DFT results

At the r2SCAN+rVV10 shifted to the HSE06 gap level, C20H14N6PdS4 (space group No. 2) shows a calculated onset above band gap of 0.12 eV, an onset of direct absorption at 10 per μm of 1.24 eV, a direct absorption at 589 nm of 0.70 per μm and an efficiency of an ideal solar cell 0.5 μm thick by direct absorption of 12.1 %. At the r2SCAN+U shifted to the HSE06 gap level, Ba2MnTaO6 (barium manganese tantalum oxide) (space group No. 139) shows a calculated onset above band gap of 0.45 eV, an onset of direct absorption at 10 per μm of 4.51 eV, a direct absorption at 589 nm of 0.00 per μm and an efficiency of an ideal solar cell 0.5 μm thick by direct absorption of 3.9 %.